tetragonal AgInSe2 (110) covered by orthorhombic GeSe (100)
functional: r2SCAN+rVV10
work of separation W_sep: 0.31 J m-2
shortest nearest-neighbor distance across the interface: 2.87 angstrom
interfacial dipole shift: -0.45 eV

cubic Ge (111) covered by tetragonal LuPO4 (100)
functional: r2SCAN+rVV10
work of separation W_sep: 0.750 J m-2
shortest nearest-neighbor distance across the interface: 2.02 angstrom
interfacial dipole shift: -0.554 eV

orthorhombic Cu2ZnSiS4 (110) covered by hexagonal V2GaC (0001)
functional: r2SCAN+rVV10
remark: this method failed a lab check: work of separation
work of separation W_sep: 2.41 J m-2

cubic AlSb (110) covered by orthorhombic V2B3 (010)
functional: r2SCAN+rVV10
remark: this method failed a lab check: work of separation
work of separation W_sep: 2.75 J m-2

orthorhombic LaGaO3 (100) covered by orthorhombic KNbO3 (010)
functional: r2SCAN+rVV10
work of separation W_sep: 2.77 J m-2
shortest nearest-neighbor distance across the interface: 1.97 angstrom
interfacial dipole shift: -1.52 eV

Fm-3m Pt(110) on P42/mnm MgTa2O6(101)
functional: r2SCAN+rVV10
remark: this method failed a lab check: work of separation
work of separation W_sep: 1.09 J m-2

Fm-3m LaTe(100) on Fm-3m LaBi(100)
functional: r2SCAN+rVV10
work of separation W_sep: 1.34 J m-2
shortest nearest-neighbor distance across the interface: 3.25 angstrom
work function of LaTe minus that of LaBi: -1.08 eV

I4/mcm TlSe(211) on C2/m Ga2O3(100)
functional: r2SCAN+rVV10
work of separation W_sep: 0.435 J m-2
shortest nearest-neighbor distance across the interface: 2.59 angstrom
interfacial dipole shift: -0.144 eV